rutile HfO$_{2}$ by DFT (r2SCAN) -> atomization energy per atom with SOC 7.66 eV/atom; vs observed: HfO2 (phase not stated): cohesive energy 7.815 eV per atom (heats of formation)